{"formula": "a-Sn0.69Si0.23In0.08O1.96", "xc": "r2SCAN+rVV10", "remark": "a learned potential made the glass", "harmonic phonon specific heat at 500 K [J/g·K]": 0.496, "harmonic phonon specific heat at 600 K [J/g·K]": 0.517}
{"formula": "a-Zr0.47Ti0.31Hf0.11Mg0.11O1.89", "xc": "r2SCAN+rVV10", "remark": "a learned potential made the glass", "harmonic phonon specific heat at 500 K [J/g·K]": 0.581, "harmonic phonon specific heat at 600 K [J/g·K]": 0.602}
{"formula": "a-Ta0.89Al0.06Zr0.05O2.415", "xc": "r2SCAN+rVV10", "remark": "a learned potential made the glass", "harmonic phonon specific heat at 100 K [J/g·K]": 0.129, "harmonic phonon specific heat at 150 K [J/g·K]": 0.190, "harmonic phonon specific heat at 200 K [J/g·K]": 0.238, "harmonic phonon specific heat at 250 K [J/g·K]": 0.275, "harmonic phonon specific heat at room temperature [J/g·K]": 0.303, "harmonic phonon specific heat at 400 K [J/g·K]": 0.341}
{"formula": "a-Hf0.6La0.4O1.8", "xc": "r2SCAN+rVV10", "remark": "a learned potential made the glass", "harmonic phonon specific heat at 500 K [J/g·K]": 0.333, "harmonic phonon specific heat at 600 K [J/g·K]": 0.342}